First-principles data

Calculations on Ta3AlB8 [P6/mmm] with r²SCAN yield an imaginary part of the interband dielectric function at 3 eV of 14 and an imaginary part of the interband dielectric function at 5 eV of 9.6.
Calculations on TaNbVRu [F-43m] with r²SCAN yield an imaginary part of the interband dielectric function at 3 eV of 22 and an imaginary part of the interband dielectric function at 5 eV of 16.
Calculations on CuInTe2 [R3m] with r2SCAN+rVV10 yield an imaginary part of the interband dielectric function at 0.5 eV of 3.8, an imaginary part of the interband dielectric function at 0.75 eV of 2.6, an imaginary part of the interband dielectric function at 1 eV of 3.7, an imaginary part of the interband dielectric function at 1.25 eV of 6.3, an imaginary part of the interband dielectric function at 1.5 eV of 8.9 and an imaginary part of the interband dielectric function at 2 eV of 5.4.
Calculations on Sr2Zn3Ga4Al [P-4m2] with r²SCAN yield an imaginary part of the interband dielectric function at 0.5 eV of 49, an imaginary part of the interband dielectric function at 0.75 eV of 26, an imaginary part of the interband dielectric function at 1 eV of 14, an imaginary part of the interband dielectric function at 1.25 eV of 13, an imaginary part of the interband dielectric function at 1.5 eV of 17 and an imaginary part of the interband dielectric function at 2 eV of 22.
Calculations on Sr2CuAu3Ge4 [P-4m2] with r²SCAN yield an imaginary part of the interband dielectric function at 3 eV of 11 and an imaginary part of the interband dielectric function at 5 eV of 6.8.
Calculations on TiTaP2 [P-3m1] with r²SCAN yield an imaginary part of the interband dielectric function at 0.5 eV of 51, an imaginary part of the interband dielectric function at 0.75 eV of 29, an imaginary part of the interband dielectric function at 1 eV of 28, an imaginary part of the interband dielectric function at 1.25 eV of 27, an imaginary part of the interband dielectric function at 1.5 eV of 25 and an imaginary part of the interband dielectric function at 2 eV of 19.
Calculations on CaTiIr2Al [I-4m2] with r²SCAN yield an imaginary part of the interband dielectric function at 3 eV of 13 and an imaginary part of the interband dielectric function at 5 eV of 7.8.
With r²SCAN, we obtain for Co2Ir [Cmcm] an imaginary part of the interband dielectric function at 3 eV of 18 and an imaginary part of the interband dielectric function at 5 eV of 7.3.
Calculations on cadmium selenide (CdSe) [Fm-3m] with r²SCAN yield an imaginary part of the interband dielectric function at 0.5 eV of 0.00, an imaginary part of the interband dielectric function at 0.75 eV of 0.00, an imaginary part of the interband dielectric function at 1 eV of 0.00, an imaginary part of the interband dielectric function at 1.25 eV of 0.00, an imaginary part of the interband dielectric function at 1.5 eV of 0.15 and an imaginary part of the interband dielectric function at 2 eV of 1.2.
Calculations on LaRh6Si3Sb [P-6m2] with r²SCAN yield an imaginary part of the interband dielectric function at 0.5 eV of 24, an imaginary part of the interband dielectric function at 0.75 eV of 31, an imaginary part of the interband dielectric function at 1 eV of 24, an imaginary part of the interband dielectric function at 1.25 eV of 23, an imaginary part of the interband dielectric function at 1.5 eV of 31 and an imaginary part of the interband dielectric function at 2 eV of 21.
With r²SCAN, we obtain for Zr3C2S [P6_3/mmc] an imaginary part of the interband dielectric function at 0.5 eV of 48, an imaginary part of the interband dielectric function at 0.75 eV of 42, an imaginary part of the interband dielectric function at 1 eV of 28, an imaginary part of the interband dielectric function at 1.25 eV of 24, an imaginary part of the interband dielectric function at 1.5 eV of 19 and an imaginary part of the interband dielectric function at 2 eV of 14.
Calculations on Rh2NbGe [I4/mmm] with r²SCAN yield an imaginary part of the interband dielectric function at 3 eV of 23 and an imaginary part of the interband dielectric function at 5 eV of 12.
With r²SCAN, we obtain for YAu3Al3 [P21/m] an imaginary part of the interband dielectric function at 3 eV of 17 and an imaginary part of the interband dielectric function at 5 eV of 6.6.
Calculations on Gd2FeCo2 [Immm] with r²SCAN yield an imaginary part of the interband dielectric function at 3 eV of 15 and an imaginary part of the interband dielectric function at 5 eV of 6.7.
Calculations on Y2HfRh5B2 [P4/mbm] with r²SCAN yield an imaginary part of the interband dielectric function at 0.5 eV of 63, an imaginary part of the interband dielectric function at 0.75 eV of 50, an imaginary part of the interband dielectric function at 1 eV of 30, an imaginary part of the interband dielectric function at 1.25 eV of 23, an imaginary part of the interband dielectric function at 1.5 eV of 18 and an imaginary part of the interband dielectric function at 2 eV of 15.
Calculations on TiVGaC [P-3m1] with r²SCAN yield an imaginary part of the interband dielectric function at 0.5 eV of 50, an imaginary part of the interband dielectric function at 0.75 eV of 38, an imaginary part of the interband dielectric function at 1 eV of 27, an imaginary part of the interband dielectric function at 1.25 eV of 25, an imaginary part of the interband dielectric function at 1.5 eV of 22 and an imaginary part of the interband dielectric function at 2 eV of 23.
Calculations on InZrSe2 [P-3m1] with r2SCAN+rVV10 yield an imaginary part of the interband dielectric function at 0.5 eV of 16, an imaginary part of the interband dielectric function at 0.75 eV of 12, an imaginary part of the interband dielectric function at 1 eV of 9.9, an imaginary part of the interband dielectric function at 1.25 eV of 7.5, an imaginary part of the interband dielectric function at 1.5 eV of 7.8 and an imaginary part of the interband dielectric function at 2 eV of 8.9.
With r²SCAN, we obtain for B20 RhGe [P213] an imaginary part of the interband dielectric function at 3 eV of 13 and an imaginary part of the interband dielectric function at 5 eV of 12.
Calculations on Ra4AsBr4 [C2/m] with r2SCAN+rVV10 yield an imaginary part of the interband dielectric function at 3 eV of 2.1 and an imaginary part of the interband dielectric function at 5 eV of 2.0.
Calculations on SrLaNi8B2 [P6/mmm] with r²SCAN yield an imaginary part of the interband dielectric function at 3 eV of 12 and an imaginary part of the interband dielectric function at 5 eV of 7.3.
Calculations on Ta2PtGa3 [P6_3/mmc] with r²SCAN yield an imaginary part of the interband dielectric function at 3 eV of 18 and an imaginary part of the interband dielectric function at 5 eV of 14.
Calculations on Hf4CO [I41md] with r²SCAN yield an imaginary part of the interband dielectric function at 0.5 eV of 56, an imaginary part of the interband dielectric function at 0.75 eV of 26, an imaginary part of the interband dielectric function at 1 eV of 21, an imaginary part of the interband dielectric function at 1.25 eV of 21, an imaginary part of the interband dielectric function at 1.5 eV of 18 and an imaginary part of the interband dielectric function at 2 eV of 13.
With r²SCAN, we obtain for Sc2Nb3Ge3 [Amm2] an imaginary part of the interband dielectric function at 0.5 eV of 45, an imaginary part of the interband dielectric function at 0.75 eV of 32, an imaginary part of the interband dielectric function at 1 eV of 37, an imaginary part of the interband dielectric function at 1.25 eV of 31, an imaginary part of the interband dielectric function at 1.5 eV of 26 and an imaginary part of the interband dielectric function at 2 eV of 21.
Calculations on Au4Be3 [I4/mmm] with r²SCAN yield an imaginary part of the interband dielectric function at 0.5 eV of 46, an imaginary part of the interband dielectric function at 0.75 eV of 36, an imaginary part of the interband dielectric function at 1 eV of 24, an imaginary part of the interband dielectric function at 1.25 eV of 20, an imaginary part of the interband dielectric function at 1.5 eV of 20 and an imaginary part of the interband dielectric function at 2 eV of 20.
With r²SCAN, we obtain for HfPd2Au [P4/mmm] an imaginary part of the interband dielectric function at 0.5 eV of 8.0, an imaginary part of the interband dielectric function at 0.75 eV of 11, an imaginary part of the interband dielectric function at 1 eV of 14, an imaginary part of the interband dielectric function at 1.25 eV of 13, an imaginary part of the interband dielectric function at 1.5 eV of 15 and an imaginary part of the interband dielectric function at 2 eV of 17.
With r²SCAN, we obtain for Sc2Ga2Al3 [C2/m] an imaginary part of the interband dielectric function at 3 eV of 17 and an imaginary part of the interband dielectric function at 5 eV of 10.
Calculations on SrIr2Al3 [Cmcm] with r²SCAN yield an imaginary part of the interband dielectric function at 0.5 eV of 55, an imaginary part of the interband dielectric function at 0.75 eV of 59, an imaginary part of the interband dielectric function at 1 eV of 42, an imaginary part of the interband dielectric function at 1.25 eV of 24, an imaginary part of the interband dielectric function at 1.5 eV of 19 and an imaginary part of the interband dielectric function at 2 eV of 9.2.
Calculations on Ti4CN3 [Pm-3m] with r²SCAN yield an imaginary part of the interband dielectric function at 0.5 eV of 33, an imaginary part of the interband dielectric function at 0.75 eV of 13, an imaginary part of the interband dielectric function at 1 eV of 9.2, an imaginary part of the interband dielectric function at 1.25 eV of 5.8, an imaginary part of the interband dielectric function at 1.5 eV of 4.9 and an imaginary part of the interband dielectric function at 2 eV of 4.0.
With r2SCAN+rVV10, we obtain for CaMgBi2 [P4/nmm] an imaginary part of the interband dielectric function at 0.5 eV of 3.2, an imaginary part of the interband dielectric function at 0.75 eV of 3.6, an imaginary part of the interband dielectric function at 1 eV of 2.3, an imaginary part of the interband dielectric function at 1.25 eV of 2.2, an imaginary part of the interband dielectric function at 1.5 eV of 2.1 and an imaginary part of the interband dielectric function at 2 eV of 6.4.
With r²SCAN, we obtain for NiPt2Sn4 [C2/m] an imaginary part of the interband dielectric function at 0.5 eV of 68, an imaginary part of the interband dielectric function at 0.75 eV of 60, an imaginary part of the interband dielectric function at 1 eV of 48, an imaginary part of the interband dielectric function at 1.25 eV of 39, an imaginary part of the interband dielectric function at 1.5 eV of 27 and an imaginary part of the interband dielectric function at 2 eV of 20.
With r²SCAN, we obtain for RhBi [Pnma] an imaginary part of the interband dielectric function at 0.5 eV of 44, an imaginary part of the interband dielectric function at 0.75 eV of 42, an imaginary part of the interband dielectric function at 1 eV of 31, an imaginary part of the interband dielectric function at 1.25 eV of 29, an imaginary part of the interband dielectric function at 1.5 eV of 31 and an imaginary part of the interband dielectric function at 2 eV of 19.
With r²SCAN, we obtain for Ti2TaGaC2 [P6_3/mmc] an imaginary part of the interband dielectric function at 0.5 eV of 48, an imaginary part of the interband dielectric function at 0.75 eV of 36, an imaginary part of the interband dielectric function at 1 eV of 31, an imaginary part of the interband dielectric function at 1.25 eV of 31, an imaginary part of the interband dielectric function at 1.5 eV of 30 and an imaginary part of the interband dielectric function at 2 eV of 22.